DFT results

Formula  Space group  Functional  Configurational energy (I4mm ordering taken as zero) [meV/atom]
Nb4Ru4CN3  Pmm2  PET-MAD-S 1.6 (machine-learned potential)  -0.563